Formula, Symmetry, Functional, Result
Sb4Se4Br3Cl, Cm, r2SCAN+D3(BJ), volume 29.5 Å³/atom
Co3RhIr12, P4/mmm, DFT-r2SCAN, field gradient Vzz (Rh) -1.00 ×10²¹ V/m²; field gradient's asymmetry (Rh) 0.86
Ba8RhAu2, C2/m, r2SCAN+rVV10, nearest neighbours (Ba–Rh) 2.99 Å; nearest neighbours (Ba–Au) 3.17 Å
C7H4O3S, P21/c, r2SCAN+rVV10, calculated least direct gap 3.43 eV